- MnSe4V (P2/m, No. 10): r²SCAN+rVV10 net magnetic moment of the monolayer 4.18 μB per formula unit, vertical distance between the top and bottom atoms of a layer 2.97 angstrom, bulk interlayer spacing 5.83 angstrom, closest interlayer contact distance 3.56 angstrom